Formula  Space group  Functional  Energy of mixing ΔE_mix (reference states: SnGeSe4 and SnSiSe4, both in space group C2/m) [meV/atom]
triclinic Ge1 Se8 Si1 Sn2  P-1  HSE06+D3(BJ)  0.215